DFT results

According to PET-OMat-S (machine-learned potential), Cu5CoPt2Ni6 in Cm has a unit cell volume of 335.1 Å³ and a number of atoms in the cell of 28.
At the DFT (PBE) level, AgCoO4 in Amm2 shows a unit cell volume of 129.4 Å³, a number of atoms in the cell of 12 and a volume per atom of 10.79 Å³.
At the DFT (r2SCAN) level, V6Mn5Ga in Immm shows a unit cell volume (Z = 2) of 325.9 Å³ and a volume per atom of 13.58 Å³.
At the DFT (r2SCAN) level, Na2Se5 in C2/m shows a unit cell volume (Z = 2) of 355.2 Å³.
According to hybrid DFT (HSE06), Ag3TaS3Se in R3m has a unit cell volume (hexagonal axes) of 708.3 Å³ and a number of formula units Z of 3.
According to DFT (r2SCAN), perovskite PbRuO3 in Pnma has a unit cell volume (Z = 4) of 247.6 Å³.
At the DFT (r2SCAN) level, Ti2CuSn in I4/mcm shows a unit cell volume (32 atoms) of 546.6 Å³.
At the DFT (r2SCAN) level, calcium disilicide in P4332 shows a unit cell volume of 257.0 Å³ and a number of atoms in the cell of 12.
At the DFT (r2SCAN) level, VCrFe4 in F-43m (remark: doubtful) shows a unit cell volume (24 atoms) of 310.1 Å³.
At the DFT (PBEsol) level, FePd2Cu in P4/mmm shows a unit cell volume of 52.48 Å³, a number of formula units Z of 1 and a volume per atom of 13.12 Å³.
At the DFT (PBEsol) level, NiGa2Se4 in P-42m shows a unit cell volume (Z = 1) of 156.5 Å³ and a volume per atom of 22.35 Å³.
According to SevenNet-l3i5+D3(BJ) (machine-learned potential), ordered Hf0.75Zr0.25O2 in Pmm2 has a unit cell volume (12 atoms) of 133.8 Å³ and a volume per atom of 11.15 Å³.